DFT results

La8As3SeS4 (R-3m) was studied in r²SCAN, where its maximum phonon energy equals 30 meV.
Within r²SCAN, Sc2In2N (R-3m) is found to have a maximum phonon energy of 59 meV.
Within r²SCAN, gamma-CuTi-type ZrAg is found to have a maximum phonon energy of 27 meV.
Negative charge carriers (e⁻) in ordered Cd0.25Zn0.75Te (P-43m) was studied in PBEsol on HSE06 bands+SOC, where its maximum phonon energy equals 25 meV.
Within r²SCAN, B20 PtAl (P213) is found to have a maximum phonon energy of 47 meV.
LaPd5 (P6/mmm) was studied in r²SCAN, where its maximum phonon energy equals 34 meV.
SrPd2Al (Pmmn) was studied in r²SCAN, where its maximum phonon energy equals 41 meV.
LaZnSn (P6_3/mmc) was studied in r²SCAN, where its maximum phonon energy equals 23 meV.
LuAu4 (I4/m) was studied in PBEsol+SOC, where its maximum phonon energy equals 18 meV.
Ti7TaC8 (Fm-3m) was studied in PBEsol+SOC, where its maximum phonon energy equals 97 meV.
ordered YSb0.2P0.8 (R-3m) was studied in r²SCAN, where its maximum phonon energy equals 39 meV.
La3Ru (Pnma) was studied in r²SCAN, where its maximum phonon energy equals 18 meV.
Within r²SCAN, Heusler Ni2ZrIn (Fm-3m) is found to have a maximum phonon energy of 26 meV.
Lu3NiGa5 (P-62m) was studied in r²SCAN, where its maximum phonon energy equals 28 meV.
Hf3B4 (Immm) was studied in PBEsol+SOC, where its maximum phonon energy equals 92 meV.
tungsten digermanide (I4/mmm) was studied in r²SCAN, where its maximum phonon energy equals 34 meV.
Within PBEsol on HSE06 bands+SOC, p-type conduction in zinc-blende indium(III) phosphide (F-43m) is found to have a maximum phonon energy of 42 meV.
Within r²SCAN, YbZn2Sb2 (P-3m1) is found to have a maximum phonon energy of 22 meV.
Within PBEsol+SOC, TiTaB2 (Amm2) is found to have a maximum phonon energy of 90 meV.